Calculated properties

[r²SCAN] C14 Al₂Ca (P6₃/mmc): width of hyperbolic range = 0.00 eV, mean interband ε2 from 800 to 2500 nm = 44
[r2SCAN with HSE06 band edges] Li₂PtI₆O₁₈ (P3), Li vacancy (VLi), 1b site (1/3, 2/3, 0.45) (remark: further charges may be stable): transition level above valence band (0/-1) = 0.65 eV, transition level below conduction band (0/-1) = 2.89 eV
[PBEsol] (010) ordered In₀.₅Al₀.₅Sb surface (Cm), slab thickness = 5.6 Å: work function = 4.33 eV
[r2SCAN with spin–orbit coupling] parkerite-type Bi₂Pd₃Se₂ (remark: The undoped crystal's own electrons and holes change the coefficient by 10 μV/K or more up to 10²¹ per cm³ at 300 K, up to 10²¹ at 600 K and up to 10²¹ at 900 K, and the second set's often at heavier doping and lower temperature too. Those values, of which some even have their sign reversed, hang on the overlap, and on giving electrons and holes the same relaxation time. r2SCAN can close a real gap. HSE06 gives these bands no gap): undoped conductivity over relaxation time (300 K) = 160 ×10¹⁸ per Ω m s, undoped conductivity over relaxation time (600 K) = 160 ×10¹⁸ per Ω m s, undoped conductivity over relaxation time (900 K) = 160 ×10¹⁸ per Ω m s
[HSE06] YOF (P21/c), (11-1) surface, ending in F over O, from the bulk band edges: surface ionization energy = 7.30 eV
[r2SCAN+rVV10] P2Te4O13 (P21/c): hole density of states mass = 2.4 m_e, effective density of valence states at 300 K = 9.6e+19 per cm³, distance to the next valence band = 0.00 eV
[r2SCAN+rVV10] CeSeCl (P2₁/c): mean Bader basin volume (Ce) = 20.9 Å³, mean Bader basin volume (Se) = 35.1 Å³, mean Bader basin volume (Cl) = 32.0 Å³
[r2SCAN+U] V₂Co₂PbO₈ (I4₁cd): electrons per atom (filled shells, Pb 6s) = 1.8, band centre from the valence band top (filled shells, Pb 6s) = -5.65 eV, electrons per atom (filled shells, Pb 6p) = 0.8, band centre from the valence band top (filled shells, Pb 6p) = -3.63 eV, electrons per atom (filled shells, Co 3d) = 7.1, band centre from the valence band top (filled shells, Co 3d) = -2.59 eV